When trigonal TaNb$_4$V intermetallic (P$\bar{3}$m1, no. 164) is calculated with r2SCAN, the imaginary dielectric function ε$_2$ (interband only) at 0.5 eV is 189, the imaginary dielectric function ε$_2$ (interband only) at 0.75 eV is 83, the imaginary dielectric function ε$_2$ (interband only) at 1 eV is 51, the imaginary dielectric function ε$_2$ (interband only) at 1.25 eV is 32, the imaginary dielectric function ε$_2$ (interband only) at 1.5 eV is 23 and the imaginary dielectric function ε$_2$ (interband only) at 2 eV is 18. We ran r2SCAN on monoclinic zirconium nitride Zr$_4$N$_3$ (C2/m, no. 12) and found that its imaginary dielectric function ε$_2$ (interband only) at 3 eV is 8.3 and its imaginary dielectric function ε$_2$ (interband only) at 5 eV is 8.0. We ran r2SCAN on hexagonal Ba$_3$PtIn$_3$Sn$_2$ intermetallic (P$\bar{6}$2m, no. 189) and found that its imaginary dielectric function ε$_2$ (interband only) at 3 eV is 11 and its imaginary dielectric function ε$_2$ (interband only) at 5 eV is 5.4. We ran r2SCAN on PdSn5As4 (I4/mmm) and found that its imaginary dielectric function ε$_2$ (interband only) at 0.5 eV is 83, its imaginary dielectric function ε$_2$ (interband only) at 0.75 eV is 66, its imaginary dielectric function ε$_2$ (interband only) at 1 eV is 65, its imaginary dielectric function ε$_2$ (interband only) at 1.25 eV is 56, its imaginary dielectric function ε$_2$ (interband only) at 1.5 eV is 40 and its imaginary dielectric function ε$_2$ (interband only) at 2 eV is 31.